According to r2SCAN, Ba₂Ge₃Pd (P6/mmm) has a net magnetic moment of 0.00 μB/atom.